Task: estimate the r2SCAN+rVV10+SOC result for SeTe₂Zn₃ (No. 119).
Answer: unit-cell volume (Z = 2) 313.9 Å³ and volume per atom 26.16 Å³

Q: What does r2SCAN+D4 give for O₃Ra₂Rb₂ (No. 12)?
A: The unit-cell volume is 375.9 Å³, the number of formula units Z is 2 and the volume per atom is 26.85 Å³.